Calculated properties

compound, symmetry, method, remark, result
fluorite-type LaH2, -, MACE-MPA-0 (machine-learned potential), -, unit cell volume 177.4 Å³; number of atoms in the cell 12
BaLaPd2Sb2, P-3m1, HSE06, -, conventional cell volume (6 atoms) 166.5 Å³
SnSi5, P-3m1, SCAN, -, volume of the conventional unit cell 262.3 Å³; number of atoms in the cell 12; volume per atom 21.86 Å³
monoclinic Fe2VS4, Cm, r²SCAN, -, volume of the conventional unit cell 231.6 Å³; number of atoms in the cell 14
tetragonal Sc4Au3Zn, P4/mmm, r²SCAN, -, unit-cell volume (8 atoms) 153.5 Å³
β-KrF2, P42/mnm, HSE06+D3, -, volume of the unit cell (6 atoms) 126.6 Å³
orthorhombic Ba2CaF6, Immm, HSE06, -, volume of the unit cell (Z = 2) 319.0 Å³
K3PrNd2S6, C2/m, r2SCAN+rVV10, -, cell volume (24 atoms) 662.4 Å³
monoclinic Sn2SeS, P2_1/m, rev-vdW-DF2, -, conventional cell volume 208.1 Å³; number of formula units Z 2
tetragonal CsRbSn4Br10, I422, vdW-DF-cx, -, unit cell volume 1038 Å³; number of formula units Z 2
tetragonal Zr2GeO6, I4/mmm, PBEsol, -, unit-cell volume 186.3 Å³; number of formula units Z 2
SiO2, I-4, BKS (force field), doubtful, volume of the unit cell (24 atoms) 370.3 Å³
Cu7Ni2Te12, Pm, r2SCAN+rVV10, -, unit-cell volume (21 atoms) 502.3 Å³
rock-salt BaO, Fm-3m, LDA, -, conventional cell volume (8 atoms) 160.7 Å³
tetragonal La2Pd2Cd, P4/mbm, r²SCAN, -, unit-cell volume (Z = 2) 247.5 Å³; volume per atom 24.75 Å³
Ta2WSn, Ama2, r2SCAN-L, -, cell volume V 287.6 Å³; number of atoms in the cell 16
monoclinic Mn2CoGe2, P2_1/m, r²SCAN, -, unit cell volume 144.0 Å³; number of formula units Z 2
triclinic K3BiO4, P-1, r²SCAN, -, unit cell volume (16 atoms) 303.0 Å³
Si5C3Ge2, P3m1, SevenNet-l3i5 (machine-learned potential), -, volume of the conventional unit cell 138.2 Å³; number of atoms in the cell 10
triclinic C14H20CoCuN4O12, P-1, r2SCAN+rVV10, -, unit cell volume (52 atoms) 462.3 Å³
TiFeO3, R3c, LDA, -, "unit cell volume (hexagonal axes, 30 atoms) 293.6 Å³; volume per atom 9.786 Å³"
Sc3Cu3SiGe2, P-62m, PBEsol, -, volume of the conventional unit cell (Z = 1) 139.2 Å³
Y3AlGeO8, Cm, MACE-MPA-0+D3(BJ) (machine-learned potential), -, unit-cell volume 340.7 Å³; number of atoms in the cell 26
cubic CsGaH4, F-43m, HSE06, -, unit cell volume 505.7 Å³; number of atoms in the cell 24